Formula & Space group & Case & Method & Remark & Result \\
\hline
triclinic Pb7Ni8NbI8O48 & P1 & - & DFT-HSE06 & - & cell volume per atom 13.3 Å³/atom \\
rhombohedral TlNi2SbO6 & R3 & - & r²SCAN+U shifted to the HSE06 gap & - & refractive index perpendicular to the c axis at 589 nm 2.37; refractive index at 589 nm for light polarized along c 2.29 \\
orthorhombic Pt2In3Al & Ibam & (011) surface & DFT-r2SCAN & - & E_vac − E_F 4.42 eV \\
orthorhombic Sr2Zn2Si3 & Cmcm & - & DFT-r2SCAN & - & cell volume per atom 21.1 Å³/atom \\
Ag6InAl & P4/mmm & - & DFT-r2SCAN & - & elastic tensor component C11 114 GPa; elastic tensor component C12 87.4 GPa; elastic tensor component C13 96.7 GPa; elastic tensor component C33 109 GPa; elastic tensor component C44 50.1 GPa; elastic tensor component C66 40.6 GPa \\
C14H30CoN2O16 & P-1 & (100) surface, ending in O over O and CH4O, from the bulk band edges & DFT-HSE06 & - & surface EA 2.83 eV \\
trigonal ScPd2AgGa2 & P-3m1 & - & DFT-r2SCAN & - & magnitude of e²qQ/h at the Ga site 37.5 MHz; maximum gallium nuclear quadrupole resonance (NQR) frequency 18.8 MHz \\
monoclinic Fe8Al2Si & C2/m & - & DFT-r2SCAN & - & incompressibility 149 GPa \\
Ti2TaZn & P4/mmm & - & DFT-r2SCAN & - & V_zz at the Ti nucleus 2.11 ×10²¹ V/m²; η_Q(Ti) 0.79; magnitude of e²qQ/h at the Ti site 12.6 MHz; maximum titanium nuclear quadrupole resonance (NQR) frequency 2.53 MHz; V_zz at the Ta nucleus -4.98 ×10²¹ V/m²; η_Q(Ta) 0.00 \\
rhombohedral SrZr(BO3)2 & R-3 & negative charge carriers (e⁻) & r²SCAN with spin–orbit coupling & - & peak τ-scaled power factor σS²/τ at 300 K 17 ×10¹⁰ W/(m K² s); peak τ-scaled power factor σS²/τ at 600 K 22 ×10¹⁰ W/(m K² s); peak τ-scaled power factor σS²/τ at 900 K 20 ×10¹⁰ W/(m K² s) \\
orthorhombic Rh5Si3 & Pbam & - & DFT-PBEsol & - & calculated band gap E_g 0.00 eV \\
hexagonal Y3NiIn3Si2 & P-62m & - & DFT-r2SCAN & - & cell volume per atom 21.1 Å³/atom \\
monoclinic K2PuCl4F2 & C2/m & - & r²SCAN+rVV10 shifted to the HSE06 gap & - & refractive index n (λ → ∞) 1.69; high-frequency dielectric constant 2.86; n at 589 nm 1.72; birefringence in the long-wavelength limit 0.110; birefringence (λ = 589 nm) 0.131; constringence 30 \\
cubic Fe2VGa & Fm-3m & - & DFT-r2SCAN & - & D_calc 7.93 g/cm³; energy relative to competing phases 18 meV atom⁻¹; cohesive energy E_c 4.37 eV atom⁻¹; total density of states (TDOS) at E_F 0.35 per eV per atom \\
non-crystalline SiNO (atomic ratio Si:N:O = 42:53:5, ρ = 2.909 g/cm³) & - & - & r²SCAN+rVV10 & a learned potential made the glass; this method failed its lab check; its conductivities tend to be low & harmonic (Allen-Feldman) thermal conductivity at 600 K 1.74 W/m·K \\
orthorhombic NbVMn2 & Pmma & - & DFT-r2SCAN & - & magnitude of e²qQ/h at the V site 0.503 MHz; maximum vanadium nuclear quadrupole resonance (NQR) frequency 0.108 MHz \\
tetragonal TiNb2TaC4 & P4/mmm & Zr at the Ta position (Zr_Ta), 1 out of 4 & DFT-r2SCAN & - & length of lattice vector a 4.461 angstrom; lattice constant c 4.453 angstrom; average distance from the dopant site to its 6 nearest neighbors 2.272 angstrom; relative change in volume per atom 1.060 % \\
Cu7Si2 & P-3m1 & at 6 GPa & DFT-r2SCAN & - & cell volume per atom 11.3 Å³/atom \\
tetragonal Li2Mg2RuPdSn2 & P-4m2 & - & DFT-r2SCAN & - & D(E_F) with spin-orbit interaction 0.44 per eV per atom \\
tetragonal MgFeAlO4 & P4_122 & absolute temperature 300 K & r²SCAN+U & - & median free path ℓ of the phonons that carry heat 160 nm; median v_g of heat-carrying phonons 5.1 km s⁻¹; median phonon scattering time for heat-carrying modes 23 ps \\
tetragonal ZrTi2Ge & P4_2/n & - & DFT-r2SCAN & - & D_calc 5.82 g/cm³; energy relative to competing phases 117 meV atom⁻¹; cohesive energy E_c 5.24 eV atom⁻¹; total density of states (TDOS) at E_F 0.57 per eV per atom \\
tetragonal Al2Te5 & I4/m & - & r²SCAN with spin–orbit coupling & The undoped crystal's own electrons and holes change the coefficient by 10 μV/K or more up to 10¹⁸ per cm³ at 900 K, and the second set's often at heavier doping and lower temperature too. Those values hang on the gap, and on giving electrons and holes the same relaxation time. r2SCAN usually makes a gap too narrow. HSE06 gives these bands a gap of 1.58 eV & undoped conductivity σ divided by scattering time τ at 900 K 0.0046 ×10¹⁸ per Ω m s \\
tetragonal yttrium oxide bromide & P4/nmm & - & r²SCAN+rVV10 & - & bulk modulus divided by modulus of rigidity 1.37; longitudinal wave velocity 3.98 km s⁻¹; transverse speed of sound 2.42 km s⁻¹; mean acoustic wave velocity 2.68 km s⁻¹; Debye temperature (Θ_D) 293 K; minimum lattice thermal conductivity κ_min 0.66 W/m·K \\
Zr3Rh2AuZn3 & P-62m & - & DFT-r2SCAN & - & imaginary dielectric function ε_2 (interband only) at 3 eV 14; imaginary dielectric function ε_2 (interband only) at 5 eV 9.5 \\